Computed values

When Ta2Si2P5 (R3m, no. 160) is calculated with r²SCAN+rVV10, the net magnetic moment μ is 0.00 Bohr magnetons per atom.
When R-3m KDyS2(0001) on Pmn21 Ag3PSe4(010) is calculated with r²SCAN+rVV10 with HSE06 band edges (remark: 4f levels left out), the Ev(KDyS2) - Ev(Ag3PSe4) is 1.17 eV and the Ec(KDyS2) - Ec(Ag3PSe4) is 3.00 eV.
When the (21-30) surface of SrAg5 (P6/mmm) is calculated with r2SCAN, the surface energy γ is 0.86 J/m2.
When A15 W is calculated with r2SCAN, the absorption cross section per particle volume (C_abs/V) for a small sphere immersed in water, 400 to 700 nm is 9.9 μm²/μm³ and the absorption cross section per particle volume (C_abs/V) for a small sphere immersed in water, 700 to 1350 nm is 3.0 μm²/μm³.
When PdV2O6 (C2/m, no. 12) is calculated with r2SCAN, the conduction-band effective mass is 1.60 m_0.
We ran r²SCAN+rVV10 on C8H14Cu2N6O5 (C2/c) and found that its valence-band separation Ev1 − Ev2 within the VBM spin channel is 0.00 eV.
When KCu2H3Se2O10 (C2/m, no. 12) is calculated with HSE06, the calculated band gap is 3.89 eV.
When the vanadium diboride (10-11) [P6/mmm]/zinc sulfide (10-10) [P63mc] [4H polytype] interface is calculated with r²SCAN+rVV10, the minimum interfacial distance is 1.92 angstrom and the interface dipole Δ is -0.563 eV.
We ran r²SCAN+rVV10 with HSE06 band edges on Pm-3m BaSnO3(100) on Fm-3m LiF(100) and found that its Ev(BaSnO3) - Ev(LiF) is 2.83 eV and its Ec(BaSnO3) - Ec(LiF) is -6.43 eV.
We ran r2SCAN on RhCu3H (C2/m, no. 12) and found that its average volume per atom is 10.3 Å^3/atom.
When Zn2In3 (P4/mbm, no. 127) is calculated with LDA, the electronic DOS in a window of about ±0.2 eV centered on the Fermi energy is 0.378 states/eV per atom.
We ran r²SCAN+U on ZnNiGeO4 (P4122, no. 91) and found that its me* (DOS) is 0.30 m_0, its conduction band effective density of states Nc at 300 K is 4.1e+18 cm⁻³, its E(next same-spin CB) − E(lowest CB) is 1.59 eV, its hole effective mass mp* is 5.9 m_0, its hole density-of-states effective mass is 9.4 m_0 and its effective density of states in the valence band at 300 K is 7.3e+20 cm⁻³.
We ran r2SCAN on BiNF3 (C2/c, no. 15) and found that its ρ is 5.45 g/cm3.
When Ti5Pd3 (P4/mmm, no. 123) is calculated with r2SCAN, the rigidity modulus is 56.0 GPa, the Young's modulus is 150 GPa, the Poisson's ratio is 0.34, the ρ is 7.30 g/cm3, the bulk modulus B is 151 GPa and the universal anisotropy is 1.2.
When Fe substituting for Ag in AgNCO (Cmcm) (1 in 8) is calculated with revTPSS (remark: doubtful: it includes the strain energy of another functional's geometry), the ΔE_sub is 0.58 eV.
When ordered MoTe1.5Se0.5 (P-6m2, no. 187) is calculated with HSE06, the calculated band gap is 0.52 eV.
When CaFe2O4-type MgAl2O4 is calculated with HSE06, the calculated band gap is 7.14 eV.
When ZnBeAlPN4 (Pc) is calculated with r2SCAN, the bulk modulus is 213 GPa.
When WSSe/tungsten sulfoselenide bilayer is calculated with HSE06 with r²SCAN's spin-orbit shift, the calculated band gap of WSeS is 1.90 eV and the calculated band gap of WSSe is 1.90 eV.
When Cs3MoBr6 (P21/c, no. 14) is calculated with r²SCAN+U+rVV10, the maximum local spin magnetic moment μ_spin within a sphere is 2.32 Bohr magnetons, the average spin splitting in the highest 1 eV of occupied states is 0.008 eV, the average spin splitting in the lowest 1 eV of unoccupied states is 0.014 eV and the total energy of the lowest non-AM ordering minus that of the lowest AM ordering is 0.1 meV per magnetic atom.
We ran r2SCAN on In2GaAl2P5 (R3m, no. 160) and found that its directionally averaged hole effective mass (harmonic mean) is 0.284 m_0.
We ran r2SCAN on V3Fe (Fm-3m, no. 225) and found that its average volume per atom is 12.6 Å^3/atom.
We ran r2SCAN on NaGaH4(010) (Cmcm, no. 63) (terminated by 2 H, with NaGa beneath, from the bulk band edges) and found that its E_vac − E_CBM is 1.58 eV.
When Eu(NO3)3 (P21/c, no. 14) is calculated with r²SCAN+rVV10 shifted to the HSE06 gap, the direct optical absorption onset E_onset at 1 μm⁻¹ is 2.84 eV, the calculated optical absorption onset relative to Eg is 0.02 eV, the direct optical absorption onset E_onset at 10 μm⁻¹ is 3.26 eV, the direct absorption coefficient at 589 nm is 0.00 per μm and the ideal solar conversion efficiency of a 0.5 micron thick PV cell without phonon-assisted absorption is 6.4 %.